Computed values

Formula & Space group & Case & Functional & Remark & Result & experiment \\
\hline
ZrPdAl & P6$_3$/mmc & - & HSE06 hybrid DFT & - & calculated band gap 0.0 eV & - \\
Ta$_4$Nb$_4$Mo$_3$ & C2/m & - & r2SCAN meta-GGA & - & partial DOS of Ta 5d states at E$_F$ per eV and Ta atom 0.94; partial DOS of Nb 4d states at E$_F$ per eV and Nb atom 0.94; partial DOS of Mo 4d states at E$_F$ per eV and Mo atom 0.59 & - \\
Zr$_3$PtCu$_2$Al$_3$ & P$\bar{6}$2m & - & MS2 & - & ΔH$_f$ -0.7 eV per atom & - \\
C$_{38}$H$_{32}$O$_4$Si$_4$ & P$\bar{1}$ & - & r2SCAN+rVV10 & - & number of electrons in occupied 1s states per H atom 0.7; centroid of the occupied H 1s PDOS (E$_{VBM}$ = 0) -5.57 eV; number of electrons in occupied 3p states per Si atom 1.2; centroid of the occupied Si 3p PDOS (E$_{VBM}$ = 0) -5.02 eV; number of electrons in occupied 2p states per C atom 3.0; centroid of the occupied C 2p PDOS (E$_{VBM}$ = 0) -4.47 eV & - \\
p-chloranil (C$_6$Cl$_4$O$_2$) & - & at 4.5 GPa & HLE16 & doubtful & CBM effective mass 2.57 m₀ & - \\
ZrTi$_4$In$_3$ & P4/mmm & - & r2SCAN meta-GGA & - & Re ε$_r$ at 633 nm wavelength 0.34; optical dielectric constant (imaginary part, 633 nm) 20 & - \\
monoclinic ZrO$_2$ & - & nitrogen–hydrogen defect pair ($\mathrm{N_{O}}$–$\mathrm{H_{i}}$) & PBE0 & - & transition level (2+/0) above E$_v$ 2.12 eV; transition level (0/2-) above E$_v$ 4.86 eV & - \\
orthorhombic Cu$_3$PSe$_4$(110)/cubic InSb(100) & - & - & r2SCAN+rVV10 & - & ideal work of separation 0.354 J m-2; minimum atom–atom distance between film and substrate 2.56 angstrom; interface dipole potential step ΔV 0.117 eV & - \\
SrNiO3 & Pm-3m & - & PBEsol+DMFT & - & largest local d moment surviving at long times in the paramagnet 0.081 μB; maximum equal-time d-shell moment 1.208 μB; quasiparticle mass enhancement 1.081 & - \\
Sr$_5$Sn$_2$P$_6$ & Pbam & 119Sn Mössbauer parameters & r2SCAN+rVV10 & - & Sn isomer shift δ (vs. CaSnO$_3$ or SnO$_2$) 1.54 mm/s; quadrupole splitting (QS) at the Sn site 0.51 mm/s; V$_{zz}$ at the Sn nucleus -5.83 ×10²¹ V/m²; Sn quadrupolar asymmetry parameter η$_Q$ 0.57 & - \\
PdBr2 & R-3 & - & strained cells' stresses (r2SCAN) & - & longitudinal elastic constant c$_l$ (input to AMSET) 15 GPa & - \\
Sr$_5$(BO$_3$)$_3$F & Pnma & - & r2SCAN meta-GGA & - & second-order elastic constant C$_{44}$ 26.2 GPa; second-order elastic constant C$_{55}$ 31.6 GPa; second-order elastic constant C$_{66}$ 31.3 GPa & - \\
Ba$_3$BN$_3$ & P4/mmm & - & r2SCAN meta-GGA & - & electron eff. mass (ab plane) 0.33 m₀; electron effective mass along the c axis 1.4 m₀ & - \\
Ba$_2$ZnF$_6$ & I4/mmm & sulfur incorporated on the fluorine sublattice (SF), site 4c at 0 0.5 0, in the growth that favours it most & r2SCAN with HSE06 band edges & further charges may be stable & formation energy at the VBM for charge state 0 2.62 eV; formation energy at the VBM for charge state -1 5.18 eV & - \\
CsNaI$_2$ & P4/nmm & - & r2SCAN meta-GGA & - & ΔH$_f$ -1.7 eV per atom & - \\
Ba$_2$V$_3$O$_9$ & P2$_1$ & - & PBEsol+U & signs depend on the cell's orientation & piezo constant e34 -0.07 C m⁻²; piezo constant e36 0.01 C m⁻² & - \\
Sn4STe3 & R3m & - & DFT (PBEsol) & without LO-TO splitting & highest optical phonon frequency at Γ 184 1/cm & - \\
In$_3$Sb & P6$_3$/mmc & - & r2SCAN+rVV10 & - & unscreened free-electron (Drude) plasma energy 5.25 eV; unscreened plasma energy (minimum over polarisation directions) 4.45 eV; position of the lowest plasmon resonance 11.90 eV; −ε$_1$/ε$_2$ at 633 nm 1.1; fraction of incident sunlight absorbed by an opaque specimen 18 %; T$_{lum}$ (film thickness 10 nm) 9 % & - \\
Sc$_2$CoNi$_3$ & P6$_3$/mmc & - & r2SCAN + SOC & - & orbital moment of Sc for c-axis magnetisation -0.001 μB; orbital moment of Co for c-axis magnetisation 0.085 μB; orbital moment of Ni for c-axis magnetisation 0.017 μB; orbital moment μ$_L$ of Co with magnetisation parallel to [120] 0.068 μB & - \\
BeZn$_2$O$_3$ & Imm2 & - & PBE0 & - & calculated band gap 4.3 eV & - \\
K$_2$TaNbO$_6$ & Imm2 & - & HSE06+BSE & - & exciton binding energy (lowest direct state) 0.414 eV; refractive index at 589 nm including excitonic effects 2.328 & KTa0.5Nb0.5O3 (alloy): refractive index 2.275 (film, at 488 nm) \\
CaY$_2$Cu$_2$Au & I4mm & - & DFT (PBEsol) & - & V/N 21 Å^3/atom & - \\
In2SeI4 & I4/mmm & - & rev-vdW-DF2 & - & lowest zone-centre optic mode frequency (negative when imaginary) 23.46 1/cm & - \\
Li$_2$MnSi$_2$O$_6$ & Fdd2 & - & r2SCAN+U & - & bulk modulus K 75 GPa & - \\